{"formula": "Ni₅B₁₆", "sg": "Pmma", "xc": "r2SCAN meta-GGA", "real part ε1 of the complex permittivity for 633 nm light": 1.6, "imaginary part of the dielectric constant at a wavelength of 633 nm": 15}
{"formula": "AgGa₅", "sg": "P4/mmm", "xc": "r2SCAN meta-GGA", "real part ε1 of the complex permittivity for 633 nm light": -49, "imaginary part of the dielectric constant at a wavelength of 633 nm": 25}
{"formula": "YNi₂IrB", "sg": "P4/mmm", "xc": "r2SCAN meta-GGA", "real part ε1 of the complex permittivity for 633 nm light": 5.1, "imaginary part of the dielectric constant at a wavelength of 633 nm": 22}
{"formula": "ZrTi2Ni2", "sg": "P4/mbm", "xc": "r2SCAN meta-GGA", "real part ε1 of the complex permittivity for 633 nm light": -4.1, "imaginary part of the dielectric constant at a wavelength of 633 nm": 22}
{"formula": "TiFeCoSn", "sg": "F4̄3m", "xc": "r2SCAN meta-GGA", "real part ε1 of the complex permittivity for 633 nm light": 12, "imaginary part of the dielectric constant at a wavelength of 633 nm": 18}
{"formula": "MgTaPt₂", "sg": "Pmm2", "xc": "r2SCAN meta-GGA", "real part ε1 of the complex permittivity for 633 nm light": -4.5, "imaginary part of the dielectric constant at a wavelength of 633 nm": 19}
{"formula": "LuCu4Al8", "sg": "I4/mmm", "xc": "r2SCAN meta-GGA", "real part ε1 of the complex permittivity for 633 nm light": -5.6, "imaginary part of the dielectric constant at a wavelength of 633 nm": 34}
{"formula": "SrHfBi₂", "sg": "R3̄m", "xc": "r2SCAN+rVV10", "real part ε1 of the complex permittivity for 633 nm light": 2.0, "imaginary part of the dielectric constant at a wavelength of 633 nm": 9.3}
{"formula": "Ba2RhZn", "sg": "P21/m", "xc": "r2SCAN meta-GGA", "real part ε1 of the complex permittivity for 633 nm light": 1.4, "imaginary part of the dielectric constant at a wavelength of 633 nm": 14}
{"formula": "Sr₂NiZnGa₂", "sg": "Ibam", "xc": "r2SCAN meta-GGA", "real part ε1 of the complex permittivity for 633 nm light": -6.0, "imaginary part of the dielectric constant at a wavelength of 633 nm": 15}
{"formula": "Ta4RhC2", "sg": "Cmcm", "xc": "r2SCAN meta-GGA", "real part ε1 of the complex permittivity for 633 nm light": 1.0, "imaginary part of the dielectric constant at a wavelength of 633 nm": 24}
{"formula": "LaPdBi₂", "sg": "P4/nmm", "xc": "r2SCAN+rVV10", "real part ε1 of the complex permittivity for 633 nm light": 2.1, "imaginary part of the dielectric constant at a wavelength of 633 nm": 13}
{"formula": "ScCu₄In", "sg": "F4̄3m", "xc": "r2SCAN meta-GGA", "real part ε1 of the complex permittivity for 633 nm light": -23, "imaginary part of the dielectric constant at a wavelength of 633 nm": 29}
{"formula": "Ru₅AuAl₆", "sg": "Immm", "xc": "r2SCAN meta-GGA", "real part ε1 of the complex permittivity for 633 nm light": 3.7, "imaginary part of the dielectric constant at a wavelength of 633 nm": 9.0}
{"formula": "La2Pd4AgP3", "sg": "P-4m2", "xc": "r2SCAN meta-GGA", "real part ε1 of the complex permittivity for 633 nm light": 2.8, "imaginary part of the dielectric constant at a wavelength of 633 nm": 12}
{"formula": "Pd₄Zn₃In₂", "sg": "C2/m", "xc": "r2SCAN meta-GGA", "real part ε1 of the complex permittivity for 633 nm light": -9.9, "imaginary part of the dielectric constant at a wavelength of 633 nm": 8.8}
{"formula": "HfMoAl₆", "sg": "P4/mmm", "xc": "r2SCAN meta-GGA", "real part ε1 of the complex permittivity for 633 nm light": 7.7, "imaginary part of the dielectric constant at a wavelength of 633 nm": 25}
{"formula": "BaCu₄SbP₂", "sg": "P4/mmm", "xc": "r2SCAN meta-GGA", "real part ε1 of the complex permittivity for 633 nm light": -0.30, "imaginary part of the dielectric constant at a wavelength of 633 nm": 8.7}
{"formula": "SrCu₂Ga₃", "sg": "P6/mmm", "xc": "r2SCAN meta-GGA", "real part ε1 of the complex permittivity for 633 nm light": -12, "imaginary part of the dielectric constant at a wavelength of 633 nm": 15}
{"formula": "ordered SrAg₂In₀.₅Ga₁.₅", "sg": "P4̄m2", "xc": "r2SCAN meta-GGA", "real part ε1 of the complex permittivity for 633 nm light": -14, "imaginary part of the dielectric constant at a wavelength of 633 nm": 12}
{"formula": "Hg3UF6", "sg": "P-31m", "xc": "r2SCAN+rVV10", "real part ε1 of the complex permittivity for 633 nm light": -5.2, "imaginary part of the dielectric constant at a wavelength of 633 nm": 1.1}
{"formula": "ZrMo₂B₄", "sg": "Immm", "xc": "r2SCAN meta-GGA", "real part ε1 of the complex permittivity for 633 nm light": -4.7, "imaginary part of the dielectric constant at a wavelength of 633 nm": 25}
{"formula": "La₅IrSn₂", "sg": "Pbam", "xc": "r2SCAN meta-GGA", "real part ε1 of the complex permittivity for 633 nm light": 1.5, "imaginary part of the dielectric constant at a wavelength of 633 nm": 16}
{"formula": "LaAgAl", "sg": "Imm2", "xc": "r2SCAN meta-GGA", "real part ε1 of the complex permittivity for 633 nm light": -3.9, "imaginary part of the dielectric constant at a wavelength of 633 nm": 20}